Simulation summary

Formula, Symmetry, System, Theory, E_surf of the energetically preferred (001) termination in the N-rich limit [J/m^2]
Re3HfN6, P63/mcm, "face: (0 0 1), rich: N", r²SCAN, 0.93